rhombohedral V₆CrSb₃O₂₄ [R3]; r2SCAN+U; electron effective mass in the ab plane: 1.7 m0; electron effective mass me* along the c direction: 5.4 m0